DFT results

Compound; Space group; Theory; Result
Ba2Rh2In3; C2/m; DFT (r2SCAN); "Rh–In nearest-neighbor distance 2.72 Å; Ba–Rh nearest-neighbor distance 3.08 Å"
Na2Mg3F8; C2/m; DFT (r2SCAN); "Mg–F nearest-neighbor distance 1.95 Å; Na–F nearest-neighbor distance 2.24 Å"